Computed values

1. LiWF$_{5}$ in No. 15: r2SCAN+U electron effective mass along a 16 m_e, b-axis electron effective mass 22 m_e
2. RbLiPu2Se4 in Cmcm: r2SCAN+rVV10 minimum lithium–selenium bond distance d$_{min}$ 2.49 angstrom, minimum plutonium–selenium bond distance d$_{min}$ 2.91 angstrom, minimum rubidium–selenium bond distance d$_{min}$ 3.38 angstrom
3. VRuRhZn in No. 216: r2SCAN meta-GGA ΔH$_{f}$ -0.4 eV atom⁻¹
4. La3Se2S in I4/mmm: r2SCAN+rVV10 (remark: metallic, and in good metals electrons carry most of the heat) bulk modulus divided by modulus of rigidity 2.17, longitudinal sound velocity 4.54 km s⁻¹, shear wave velocity 2.43 km s⁻¹, mean acoustic wave velocity 2.71 km s⁻¹, characteristic Debye temperature Θ 269 K, minimum lattice thermal conductivity 0.58 W/m·K
5. CdZr3N in Pmmm: HSE06 hybrid DFT calculated E$_{g}$ 0.0 eV
6. Ca3Sn2O7 in Cmc21, (100) surface, ending in O over Ca: r2SCAN meta-GGA γ$_{surf}$ 1.0 J/m²
7. V$_{6}$WRe in No. 123: r2SCAN meta-GGA average Bader volume of V 11.0 Å^3, average Bader volume of W 21.2 Å^3, average Bader volume of Re 22.1 Å^3
8. amorphous Co53Fe27B12Si8: r2SCAN meta-GGA (remark: a learned potential made the glass) harmonic phonon specific heat at 500 K 0.477 J g⁻¹ K⁻¹, harmonic phonon specific heat at 600 K 0.484 J g⁻¹ K⁻¹
9. LaF$_{3}$ in No. 165: r2SCAN meta-GGA electron eff. mass (ab plane) 46 m_e
10. CuAgZn$_{2}$ in No. 119: r2SCAN meta-GGA absorptive part of the interband relative permittivity at 3 eV 11, absorptive part of the interband relative permittivity at 5 eV 3.7
11. Al$_{0.75}$Ga$_{0.25}$As$_{0.875}$P$_{0.125}$/GaAs heterojunction, (110) orientation, at the in-plane lattice constant of GaAs: HSE06+SOC conduction-band offset (GaAs minus Al$_{0.75}$Ga$_{0.25}$As$_{0.875}$P$_{0.125}$) -0.193 eV, valence-band offset (Al$_{0.75}$Ga$_{0.25}$As$_{0.875}$P$_{0.125}$ minus GaAs) -0.479 eV, calculated band gap of Al$_{0.75}$Ga$_{0.25}$As$_{0.875}$P$_{0.125}$ 1.976 eV, calculated band gap of GaAs 1.304 eV
12. MgLaPdSi2 in I-4m2: PET-MAD-S 1.6 (machine-learned potential) volume per atom 19 Å³/atom
13. BeAlCrSe4 in Imma, (103) surface: DFT (PBEsol) (remark: may be polar) γ$_{surf}$ 0.7 J/m²
14. SrGd$_{2}$O$_{4}$(001) on top of Ge(111): r2SCAN+rVV10 with HSE06 band edges (remark: 4f levels left out) valence-band offset (SrGd$_{2}$O$_{4}$ minus Ge) -2.88 eV, conduction-band offset (SrGd$_{2}$O$_{4}$ minus Ge) 1.54 eV
15. LuTeBr in No. 59: HSE06 hybrid DFT calculated smallest direct gap 2.02 eV, calculated E$_{g}$ (with SOC) 1.78 eV, calculated E$_{g}$^dir (with SOC) 1.89 eV
16. Ta$_{2}$CrMn$_{8}$Al in No. 8: r2SCAN meta-GGA magnetic moment 0.0 μB per atom